Simulation summary

We ran r2SCAN+rVV10 on CoVO3 in Pnma, orthorhombic and found that its volume of the unit cell (Z = 4) is 201.4 Å³ and its volume per atom is 10.07 Å³.
We ran HSE06 hybrid DFT on λ-Ta2O5 and found that its volume of the unit cell is 172.1 Å³ and its number of formula units Z is 2.
When MgCd2HgTe4 in P-42m, tetragonal is calculated with LAK, the volume of the unit cell is 294.9 Å³ and the number of atoms in the cell is 8.
We ran r2SCAN meta-GGA on CaTa2N4 in Cmcm and found that its volume of the unit cell is 332.6 Å³, its number of atoms in the cell is 28 and its volume per atom is 11.88 Å³.
When TiSn3O8 in Immm, orthorhombic is calculated with r2SCAN meta-GGA, the volume of the unit cell is 280.3 Å³ and the number of formula units Z is 2.
When C6H6ClN in Pnma, orthorhombic is calculated with r2SCAN+rVV10, the volume of the unit cell (56 atoms) is 545.4 Å³.
When K3LaF6 in C2/m, monoclinic is calculated with GGA-PBEsol, the volume of the unit cell is 406.2 Å³, the number of atoms in the cell is 20 and the volume per atom is 20.31 Å³.
When La2TaNb3Au4 in C222, orthorhombic is calculated with SG4, the volume of the unit cell is 423.3 Å³ and the number of formula units Z is 2.
We ran r2SCAN meta-GGA on TaMn7Ni8As8 in Pm, monoclinic and found that its volume of the unit cell is 330.5 Å³ and its number of atoms in the cell is 24.
When InAlSbAs in Pmm2 is calculated with SevenNet-0 (machine-learned potential), the volume of the unit cell is 118.6 Å³ and the number of formula units Z is 1.
When Ag4SnSb in P4/mmm, tetragonal is calculated with DFT-LDA, the volume of the unit cell is 112.7 Å³, the number of formula units Z is 1 and the volume per atom is 18.79 Å³.
When Ti in Fm-3m, cubic is calculated with BLYP, the volume of the unit cell (4 atoms) is 71.17 Å³ and the volume per atom is 17.79 Å³.
We ran HSE12s on TaCoNi2 in P4/mmm, tetragonal and found that its volume of the unit cell (4 atoms) is 46.47 Å³ and its volume per atom is 11.62 Å³.
When Al2MoO6 in P4_2/mnm, tetragonal is calculated with r2SCAN meta-GGA, the volume of the unit cell is 172.6 Å³ and the number of atoms in the cell is 18.
When Ca2GaIrO6 in P21/c is calculated with r2SCAN meta-GGA, the volume of the unit cell is 223.8 Å³ and the number of atoms in the cell is 20.
When Fe2CoMn3 in P2/m is calculated with DFT-LDA (remark: not the ground state; doubtful), the volume of the unit cell is 58.79 Å³, the number of formula units Z is 1 and the volume per atom is 9.799 Å³.